First-principles data

Rb<sub>2</sub>PtC<sub>2</sub> (P-3m1) by r2SCAN + spin-orbit coupling (remark: The undoped crystal's own electrons and holes change the coefficient by 10 μV/K or more up to 10¹⁹ per cm³ at 900 K, and the second set's often at heavier doping and lower temperature too. Those values hang on the gap, and on giving electrons and holes the same relaxation time. r2SCAN usually makes a gap too narrow. HSE06 gives these bands a gap of 1.49 eV) => undoped Seebeck coefficient with scattering by density of states (600 K) -570 μV/K, undoped Seebeck coefficient with scattering by density of states (900 K) -300 μV/K
Sr<sub>3</sub>Al<sub>2</sub>Ge<sub>4</sub> (C2/m) by HSE06 + spin-orbit coupling => undoped Seebeck coefficient with scattering by density of states (300 K) 13 μV/K, undoped Seebeck coefficient with scattering by density of states (600 K) -11 μV/K, undoped Seebeck coefficient with scattering by density of states (900 K) -22 μV/K
La<sub>2</sub>ZnPdO<sub>6</sub> (P2<sub>1</sub>/c) by r2SCAN + spin-orbit coupling => undoped Seebeck coefficient with scattering by density of states (900 K) -833 μV/K
Ba<sub>3</sub>NF<sub>3</sub> (P2<sub>1</sub>/m) by r2SCAN + spin-orbit coupling (remark: The undoped crystal's own electrons and holes change the coefficient by 10 μV/K or more up to 10¹⁸ per cm³ at 900 K, and the second set's often at heavier doping and lower temperature too. Those values hang on the gap, and on giving electrons and holes the same relaxation time. r2SCAN usually makes a gap too narrow. HSE06 gives these bands a gap of 2.27 eV) => undoped Seebeck coefficient with scattering by density of states (900 K) -870 μV/K
BiTeSe (C2/m) by HSE06 + spin-orbit coupling => undoped Seebeck coefficient with scattering by density of states (300 K) 28 μV/K, undoped Seebeck coefficient with scattering by density of states (600 K) -29 μV/K, undoped Seebeck coefficient with scattering by density of states (900 K) -41 μV/K
ordered BeSn<sub>0.5</sub>Si<sub>0.5</sub>P<sub>2</sub> (I-4) by r2SCAN + spin-orbit coupling => undoped Seebeck coefficient with scattering by density of states (600 K) -442 μV/K, undoped Seebeck coefficient with scattering by density of states (900 K) -286 μV/K
ordered BeSn<sub>0.5</sub>Si<sub>0.5</sub>As<sub>2</sub> (I-4) by r2SCAN + spin-orbit coupling (remark: The undoped crystal's own electrons and holes change the coefficient by 10 μV/K or more up to 10¹⁸ per cm³ at 900 K, and the second set's often at heavier doping and lower temperature too. Those values hang on the gap, and on giving electrons and holes the same relaxation time. r2SCAN usually makes a gap too narrow. HSE06 gives these bands a gap of 1.20 eV) => undoped Seebeck coefficient with scattering by density of states (600 K) -132 μV/K, undoped Seebeck coefficient with scattering by density of states (900 K) -134 μV/K
BaIrIn<sub>4</sub> (Pmma) by HSE06 + spin-orbit coupling => undoped Seebeck coefficient with scattering by density of states (300 K) -18 μV/K, undoped Seebeck coefficient with scattering by density of states (600 K) -23 μV/K, undoped Seebeck coefficient with scattering by density of states (900 K) -25 μV/K